Computed values

Crystal & Symmetry & Method & Remark & Result \\
\hline
BiAlO$_3$ & Pna2$_1$ & r2SCAN & - & net moment 0.00 μB/formula unit \\
TiCo$_2$Al & P4/mmm & PBEsol & another spin order may be lower & net moment per formula unit 0.94 μB \\
Sr$_3$Ti$_2$RuO$_9$ & P4/mmm & r2SCAN+rVV10 & another spin order may be lower & net moment per formula unit 2.03 μB \\
tetragonal LaVO$_4$ & - & PBE & - & total magnetic moment per formula unit 0.00 μB \\